Calculated properties

* YFe2P2 in I4/mmm: PET-OMat-S (machine-learned potential) unit-cell volume (10 atoms) 139.0 Å³
* Y5ScAsS5 in P1: HISS unit-cell volume 250.3 Å³, number of atoms in the cell 12